Calculated properties

DFT-r2SCAN run on intermetallic Zn13In in Fm-3c finished: energy above the ground-state hull = 6 meV/atom, atomisation energy per atom = 1.53 eV per atom, Fermi-level density of states = 0.18 per eV per atom, Sommerfeld constant without mass enhancement = 6.0 mJ/(mol K²), density ρ = 7.21 g/cm^3
DFT-r2SCAN run on intermetallic CuAl in P-6m2 finished: energy above the ground-state hull = 101 meV/atom, atomisation energy per atom = 3.88 eV per atom, Fermi-level density of states = 0.21 per eV per atom, Sommerfeld constant without mass enhancement = 0.98 mJ/(mol K²), density ρ = 5.66 g/cm^3 [observed: CuAl (body-centered orthorhombic): density 5.13 g/cm³]
DFT-r2SCAN run on intermetallic Pd2Sn in P63/mmc finished: energy above the ground-state hull = 29 meV/atom, atomisation energy per atom = 4.32 eV per atom, Fermi-level density of states = 0.42 per eV per atom, Sommerfeld constant without mass enhancement = 2.97 mJ/(mol K²), density ρ = 10.94 g/cm^3, formation energy E_f calculated with spin–orbit coupling (SOC) = -0.492 eV per atom [observed: Pd2Sn (paolovite, Pnma): density 11.08 g/cm³ (calculated from cell, X-ray)]
DFT-r2SCAN run on Ag6GeO4(SO4) in I41/amd finished: energy above the ground-state hull = 0.0 meV/atom, atomisation energy per atom = 3.78 eV per atom, Fermi-level density of states = 0.02 per eV per atom, Sommerfeld constant without mass enhancement = 0.8 mJ/(mol K²), density ρ = 6.55 g/cm^3
DFT-r2SCAN run on Mg7Ag2Ga in P3m1 finished: energy above the ground-state hull = 78 meV/atom, atomisation energy per atom = 2.13 eV per atom, Fermi-level density of states = 0.34 per eV per atom, Sommerfeld constant without mass enhancement = 8.0 mJ/(mol K²), density ρ = 3.54 g/cm^3
DFT-r2SCAN run on intermetallic Y4Ga2Sn5 in P2/m finished: energy above the ground-state hull = 34 meV/atom, atomisation energy per atom = 4.18 eV per atom, Fermi-level density of states = 0.25 per eV per atom, Sommerfeld constant without mass enhancement = 6.4 mJ/(mol K²), density ρ = 6.53 g/cm^3, formation energy E_f calculated with spin–orbit coupling (SOC) = -0.682 eV per atom
DFT-r2SCAN run on ZrMoN in P4/nmm finished: energy above the ground-state hull = 27 meV/atom, atomisation energy per atom = 6.65 eV per atom, Fermi-level density of states = 0.39 per eV per atom, Sommerfeld constant without mass enhancement = 2.73 mJ/(mol K²), density ρ = 8.27 g/cm^3
DFT-r2SCAN run on intermetallic MnNi4Zn in C2/m finished: energy above the ground-state hull = 101 meV/atom, atomisation energy per atom = 4.00 eV per atom, Fermi-level density of states = 0.71 per eV per atom, Sommerfeld constant without mass enhancement = 10.08 mJ/(mol K²), density ρ = 8.65 g/cm^3
DFT-r2SCAN run on intermetallic CoRh5Ir6 in Immm finished: energy above the ground-state hull = 32 meV/atom, atomisation energy per atom = 6.22 eV per atom, Fermi-level density of states = 1.03 per eV per atom, Sommerfeld constant without mass enhancement = 29.2 mJ/(mol K²), density ρ = 17.35 g/cm^3, formation energy E_f calculated with spin–orbit coupling (SOC) = -0.010 eV per atom
DFT-r2SCAN run on intermetallic SrCa2 in P-3m1 finished: energy above the ground-state hull = 30 meV/atom, atomisation energy per atom = 1.96 eV per atom, Fermi-level density of states = 1.03 per eV per atom, Sommerfeld constant without mass enhancement = 7.29 mJ/(mol K²), density ρ = 1.96 g/cm^3
DFT-r2SCAN run on intermetallic Mg2AuAl in P63/mmc finished: energy above the ground-state hull = 8 meV/atom, atomisation energy per atom = 3.02 eV per atom, Fermi-level density of states = 0.24 per eV per atom, Sommerfeld constant without mass enhancement = 2.24 mJ/(mol K²), density ρ = 6.10 g/cm^3, formation energy E_f calculated with spin–orbit coupling (SOC) = -0.435 eV per atom
DFT-r2SCAN run on intermetallic Mg8Ag2Au in C2/m finished: energy above the ground-state hull = 36 meV/atom, atomisation energy per atom = 2.29 eV per atom, Fermi-level density of states = 0.31 per eV per atom, Sommerfeld constant without mass enhancement = 7.9 mJ/(mol K²), density ρ = 4.58 g/cm^3, formation energy E_f calculated with spin–orbit coupling (SOC) = -0.219 eV per atom
DFT-r2SCAN run on intermetallic HfTi6Nb in Amm2 finished: energy above the ground-state hull = 80 meV/atom, atomisation energy per atom = 5.04 eV per atom, Fermi-level density of states = 1.00 per eV per atom, Sommerfeld constant without mass enhancement = 18.88 mJ/(mol K²), density ρ = 6.43 g/cm^3, formation energy E_f calculated with spin–orbit coupling (SOC) = 0.071 eV per atom
DFT-r2SCAN run on chromium palladium carbide (Cr2PdC) in R3m finished: energy above the ground-state hull = 86 meV/atom, atomisation energy per atom = 4.66 eV per atom, Fermi-level density of states = 0.57 per eV per atom, Sommerfeld constant without mass enhancement = 5.36 mJ/(mol K²), density ρ = 7.70 g/cm^3
DFT-r2SCAN run on nickel palladium tin silicide (Ni2Pd2SnSi) in P4mm finished: energy above the ground-state hull = 69 meV/atom, atomisation energy per atom = 4.70 eV per atom, Fermi-level density of states = 0.19 per eV per atom, Sommerfeld constant without mass enhancement = 2.70 mJ/(mol K²), density ρ = 9.26 g/cm^3, formation energy E_f calculated with spin–orbit coupling (SOC) = -0.456 eV per atom
DFT-r2SCAN run on Cu6Zn3Si in P21/m finished: energy above the ground-state hull = 49 meV/atom, atomisation energy per atom = 3.30 eV per atom, Fermi-level density of states = 0.26 per eV per atom, Sommerfeld constant without mass enhancement = 6.0 mJ/(mol K²), density ρ = 8.25 g/cm^3